formula & symmetry & theory & result \\
\hline
tetragonal BrCeO & P4/nmm, tetragonal & r²SCAN+rVV10 & V$_{zz}$(O) -0.34 ×10²¹ V/m²; O quadrupolar asymmetry parameter η$_{Q}$ 0.07; magnitude of e²qQ/h at the O site 0.212 MHz; highest nuclear quadrupole resonance frequency of oxygen 0.064 MHz; V$_{zz}$(Br) -2.32 ×10²¹ V/m²; Br quadrupolar asymmetry parameter η$_{Q}$ 0.53 \\
monoclinic Ge$_{2}$O$_{6}$Sn & C2/c, monoclinic & r2SCAN & V$_{zz}$(Sn) -6.34 ×10²¹ V/m²; Sn quadrupolar asymmetry parameter η$_{Q}$ 0.54; V$_{zz}$(Ge) 6.39 ×10²¹ V/m²; Ge quadrupolar asymmetry parameter η$_{Q}$ 0.48; magnitude of e²qQ/h at the Ge site 30.3 MHz; highest nuclear quadrupole resonance frequency of germanium 4.95 MHz \\
rhombohedral AgCl$_{8}$Na$_{3}$Tl$_{4}$ & R-3m, rhombohedral & r²SCAN+rVV10 & V$_{zz}$(Na) 0.22 ×10²¹ V/m²; Na quadrupolar asymmetry parameter η$_{Q}$ 0.06; magnitude of e²qQ/h at the Na site 0.555 MHz; highest nuclear quadrupole resonance frequency of sodium 0.278 MHz; V$_{zz}$(Ag) 1.35 ×10²¹ V/m²; Ag quadrupolar asymmetry parameter η$_{Q}$ 0.00 \\
monoclinic AsCdO$_{5}$Tl & C2/c, monoclinic & r2SCAN & V$_{zz}$(Tl) -45.9 ×10²¹ V/m²; Tl quadrupolar asymmetry parameter η$_{Q}$ 0.22; V$_{zz}$(Cd) -18.5 ×10²¹ V/m²; Cd quadrupolar asymmetry parameter η$_{Q}$ 0.70; V$_{zz}$(As) 2.80 ×10²¹ V/m²; As quadrupolar asymmetry parameter η$_{Q}$ 0.51 \\
tetragonal Cl$_{4}$Fr$_{2}$I$_{2}$Pd & I4/mmm, tetragonal & r²SCAN+rVV10 & V$_{zz}$(Fr) 9.21 ×10²¹ V/m²; Fr quadrupolar asymmetry parameter η$_{Q}$ 0.00; V$_{zz}$(I) 123 ×10²¹ V/m²; I quadrupolar asymmetry parameter η$_{Q}$ 0.00; magnitude of e²qQ/h at the I site 2050 MHz; highest nuclear quadrupole resonance frequency of iodine 615 MHz \\
monoclinic CoNiP$_{6}$ & C2/m, monoclinic & r2SCAN & V$_{zz}$(Co) -2.67 ×10²¹ V/m²; Co quadrupolar asymmetry parameter η$_{Q}$ 0.16; magnitude of e²qQ/h at the Co site 27.1 MHz; highest nuclear quadrupole resonance frequency of cobalt 5.79 MHz; V$_{zz}$(Ni) -2.33 ×10²¹ V/m²; Ni quadrupolar asymmetry parameter η$_{Q}$ 0.18 \\
Ti4C2AsSe & P-6m2 & r2SCAN & V$_{zz}$(Se) 5.49 ×10²¹ V/m²; Se quadrupolar asymmetry parameter η$_{Q}$ 0.00 \\
rhombohedral Ag$_{3}$Sc$_{3}$Te$_{8}$Zr & R-3m, rhombohedral & r²SCAN+rVV10 & V$_{zz}$(Zr) -1.69 ×10²¹ V/m²; Zr quadrupolar asymmetry parameter η$_{Q}$ 0.00; magnitude of e²qQ/h at the Zr site 7.19 MHz; highest nuclear quadrupole resonance frequency of zirconium 2.16 MHz \\